According to r²SCAN+rVV10, CrBr<sub>2</sub>Cl (space group C2/m) has an energy barrier for interlayer sliding of 1.26 meV/Å² and an interlayer sliding barrier (at the harder gap if there are two) of 1.26 meV/Å². At the r²SCAN+D4 level, AuI (gold(I) iodide) (space group P4<sub>2</sub>/ncm) shows an energy barrier for interlayer sliding of 4.64 meV/Å². According to r²SCAN+rVV10, CsMnP (space group P4/nmm) has an energy barrier for interlayer sliding of 6.70 meV/Å² and an interlayer sliding barrier (at the harder gap if there are two) of 6.70 meV/Å². According to r²SCAN+rVV10, Bi<sub>3</sub>SbTe<sub>6</sub> (space group R-3m) has an energy barrier for interlayer sliding of 2.89 meV/Å² and an interlayer sliding barrier (at the harder gap if there are two) of 2.89 meV/Å². According to r²SCAN+D4, Hf<sub>2</sub>GeTe<sub>2</sub> (space group R-3m) has an energy barrier for interlayer sliding of 2.99 meV/Å² and an interlayer sliding barrier (at the harder gap if there are two) of 2.99 meV/Å².